DFT results

r2SCAN+U+rVV10 predicts that KCuMnCl6 (space group C2) has an E_above_hull of 45 meV/atom and a density of 2.65 g/cc.
r2SCAN0 gives SrO2 (space group C2/c) a calculated direct gap E_g^dir of 6.67 eV and a density of 4.60 g/cc. In the lab, SrO2 (I4/mmm) shows a density of 4.78 g/cm³.
r2SCAN+rVV10 predicts that Ta3SiBi2 (space group P1) (spin polarisation off) has a density of 11.84 g/cc, an atomization energy per atom of 6.05 eV/atom and a density of states at the Fermi energy of 0.481 per eV per atom.
r²SCAN predicts that Ba2AlTaO6 (space group P4/mmm) has a density of 7.465 g/cc, a mean nearest-neighbor separation of 2.134 angstrom, a cell parameter a of 4.007 angstrom, a c lattice constant of 8.016 angstrom and an average distance from the Ba site to its 12 nearest neighbors of 2.839 angstrom.
r2SCAN+rVV10 gives 1L-SnS supported on Fe(110) (remark: the sheet didn't stay whole) a work of separation without relaxation of 3.241 J/m^2, a height of the monolayer above the substrate surface of 2.409 angstrom, a contact work function of 5.039 eV and a sheet-induced vacuum level shift of -0.199 eV.
r2SCAN+rVV10 gives CuInTeS (space group I212121) (at 300 K) a 3rd-order/2nd-order force ratio in percent for thermal displacements with classical statistics of 22, a % of heat-carrying phonon scattering from 4ph processes of 20 and a coherences' conductivity κ_C as a percentage of total lattice thermal conductivity of 1.
r2SCAN+U predicts that Sr3Ca5Mn5Ti3O24 (space group P1) has a magnetic moment per atom of 0.07 μ_B/atom.
perturbation theory (r2SCAN) gives Sn2GeTe3 (space group Cmc2_1) (temperature: 600, bands: hse06, carriers: holes, doping: 19) an ε_∞ (AMSET input) of 20.2.
r²SCAN gives Ag5Au2Ge (space group Pbam) a volume per atom of 17.4 Å³ per atom.
r2SCAN+rVV10 with HSE06 band edges predicts that S on P's site in monoclinic GeP (space group C2/m) (site 4i at 0.04 0 0.33) (remark: further charges may be stable) has a 0–0 transition energy for hole capture starting from charge state -1 of 0.70 eV, a Franck–Condon shift for hole capture at charge -1 of 0.32 eV, a mean phonon energy E_ph for capture of a hole by the -1 charge state of 24 meV, a lower limit of the Huang-Rhys parameter for hole capture at q = -1 of 13.5, a classical barrier ΔE_b for non-radiative hole capture in the -1 charge state of 0.11 eV and a peak photon energy emitted if hole capture by the -1 charge state is radiative of 0.38 eV.
r²SCAN predicts that TiCu2P (space group I4_1/amd) has a bulk modulus B of 168 GPa.
r²SCAN predicts that Sr2H3I (space group P-3m1) (remark: without LO-TO splitting) has a highest-frequency Γ mode without LO–TO splitting of 964 1/cm.
r²SCAN gives ZrTi5C3 (space group C2/m) a bulk modulus B of 185 GPa.
r²SCAN gives Mg9PdSi10P20 (space group P1) a rigidity modulus of 37 GPa and an elastic modulus (E) of 96 GPa.
GGA-PBEsol predicts that tetragonal BaFe2As2 has a density of electronic states g(E) within roughly 0.4 eV on either side of the Fermi level of 0.819 states/eV per atom.
r2SCAN with HSE06 band edges gives Li on Zn's site in ZnBe3Te4 (space group P-43m) (in the growth that favours it most) a defect formation energy at the valence band maximum (q = +1) of 1.86 eV, a defect formation energy at the valence band maximum (q = 0) of 1.10 eV and a defect formation energy at the valence band maximum (q = -1) of 1.22 eV.
r²SCAN gives Ru3Ir2Ni2 (space group R-3m) a heat of formation of 0.12 eV/atom.
r2SCAN+rVV10 predicts that CsGdZnSe3 (space group Cmcm) has an antiferromagnetic ordering temperature of 3.8 K, a mean-field ordering temperature of 9.0 K, a Curie–Weiss temperature of -8.9 K, a spin wave (SW) bandwidth W_SW of 0.67 meV and a maximum magnon velocity of 0.41 km s⁻¹.
HSE gives Mn5SnO8 (space group C2) a highest Mn on-site moment magnitude within atom-centered spheres of 4.15 μ_B.
r²SCAN gives Nb4Al2C (space group Fd-3m) an interband imaginary permittivity ε″ at 3 eV of 15 and an interband imaginary permittivity ε″ at 5 eV of 12.
r²SCAN gives PaPuGa6 (space group P-6m2) a saturation magnetisation μ_0M_s of 0.35 T and a P(E_F) of 21 %.
HSE06 + spin-orbit coupling gives electrons in Ca6Sn2NF (space group Fm-3m) a thermoelectric power (TEP) at 600 K with doping of 1e+18 per cubic centimetre of -434 uV/K, a thermoelectric power (TEP) at 600 K with doping of 1e+19 per cubic centimetre of -258 uV/K and a thermoelectric power (TEP) at 600 K with doping of 1e+20 per cubic centimetre of -106 uV/K.
r²SCAN predicts that K4IO5 (space group I4) has an E_above_hull of 67 meV/atom, an atomization energy per atom of 3.17 eV/atom, a density of 3.38 g/cc and a heat of formation with spin-orbit effects included of -1.277 eV/atom.
r²SCAN predicts that ternary skutterudite Ge3Ir2Se3 has a rigidity modulus of 77 GPa and an elastic modulus (E) of 190 GPa.
r²SCAN gives Ta3Nb8Pt2 (space group P-1) a nearest-neighbour Ta–Nb distance of 2.77 angstrom, a d_NN(Nb–Nb) of 2.78 angstrom and a nearest-neighbour Nb–Pt distance of 2.79 angstrom.
r²SCAN predicts that SrCu3Al5 (space group Cmcm) has an ε′(633 nm) of -1.1 and an ε″(633 nm) of 23.
r²SCAN gives Ca2Pt2Sb (space group C2/c) a Ca 3d partial density of states at the Fermi level per eV per Ca atom of 0.24, a Pt 5d partial density of states at the Fermi level per eV per Pt atom of 0.30, a Sb 5s partial density of states at the Fermi level per eV per Sb atom of 0.018 and a Sb 5p partial density of states at the Fermi level per eV per Sb atom of 0.53.
r²SCAN predicts that Li2Pt3Ge (space group R-3m) has a density of 11.50 g/cc, an E_compound − E_competing phases of 18 meV/atom, an atomization energy per atom of 4.63 eV/atom and a density of states at the Fermi energy of 0.25 per eV per atom.
r2SCAN+rVV10 gives Rb2Hg3I8 (space group Cm) a mean atoms-in-molecules (AIM) charge on Rb of 0.84 e, a mean atoms-in-molecules (AIM) charge on Hg of 0.42 e and a mean atoms-in-molecules (AIM) charge on I of -0.37 e.
r2SCAN+U predicts that Mg3FeO4 (space group Pm-3m) has a magnetic moment per atom of 0.00 μ_B/atom.
SOGGA11 predicts that Hf3Zr2NbN6 (space group P3m1) has a volume per atom of 11.4 Å³ per atom.
HSE06 + spin-orbit coupling gives holes in Cd4OS3 (space group Pmn2_1) a peak τ-scaled power factor σS²/τ at 300 K under the constraint abs(S) ≥ 100 μV K⁻¹ of 10 ×10¹⁰ W/(m K² s).